formula  symmetry  method  remark  result
CdAg₂SiTeS₃  Cm  HSE06+SOC  -  S (undoped, highest-σ direction, 900 K) -216 uV/K; intrinsic S at T = 900 K along the principal axis with the second-largest σ -737 uV/K; intrinsic Seebeck coefficient along the least conductive principal axis at 900 K -692 uV/K
TiCaS₃  Pnma  HSE06+SOC  -  S_undoped(600 K) -57 uV/K; S_undoped(900 K) -96 uV/K
ordered HgSe₀.₂₅S₀.₇₅  Pmn2₁  r²SCAN+SOC  The undoped crystal's own electrons and holes change the coefficient by 10 μV/K or more up to 10¹⁹ per cm³ at 300 K, up to 10²⁰ at 600 K and up to 10²⁰ at 900 K, and the second set's often at heavier doping and lower temperature too. Those values, of which some even have their sign reversed, hang on the overlap, and on giving electrons and holes the same relaxation time. r2SCAN can close a real gap  undoped a-axis Seebeck coefficient at room temperature -53 uV/K; undoped a-axis Seebeck coefficient at 600 K -54 uV/K; undoped a-axis Seebeck coefficient at 900 K -54 uV/K; S_b (undoped, 300 K) -56 uV/K; S_b (undoped, 600 K) -56 uV/K; S_b (undoped, 900 K) -55 uV/K
Li3NdSb2  P-3m1  r²SCAN+SOC  The undoped crystal's own electrons and holes change the coefficient by 10 μV/K or more up to 10¹⁹ per cm³ at 300 K, up to 10²⁰ at 600 K and up to 10²⁰ at 900 K, and the second set's often at heavier doping and lower temperature too. Those values, of which some even have their sign reversed, hang on the overlap, and on giving electrons and holes the same relaxation time. r2SCAN can close a real gap. In the DFT code and without spin-orbit coupling, HSE06 gives these bands a gap of 0.07 eV  undoped a-axis Seebeck coefficient at room temperature -85 uV/K; undoped a-axis Seebeck coefficient at 600 K -88 uV/K; undoped a-axis Seebeck coefficient at 900 K -80 uV/K; S_c (undoped, 300 K) 16 uV/K; S_c (undoped, 600 K) 34 uV/K; S_c (undoped, 900 K) 49 uV/K